Ta4GeC2 in Cmcm by r²SCAN → plasma frequency 3.21 eV, rms Fermi velocity 3.95 ×10⁵ m/s, resistivity times mean free path 19.9 ×10⁻¹⁶ Ω m², lowest plasma frequency 2.89 eV, highest plasma frequency 3.63 eV, resistivity times mean free path along best axis 16.1 ×10⁻¹⁶ Ω m²
ordered Mg0.5Cd0.5S in Cm, electron transport by r²SCAN+SOC → Seebeck coefficient at 600 K (doping 1e+18 per cm³) -402 μV/K, Seebeck coefficient at 600 K (doping 1e+19 per cm³) -212 μV/K, Seebeck coefficient at 600 K (doping 1e+20 per cm³) -71 μV/K
CuPF7 in Imma by r²SCAN and HSE06 → electronic permittivity 1.92, ionic permittivity 2.97, refractive index 1.39, birefringence 0.066, reflectance below the gap 0.026, electronic polarisability 6.54 Å³ per formula unit
Mn13Cu11O32 in C2/m by r²SCAN → net moment 0.68 μB per atom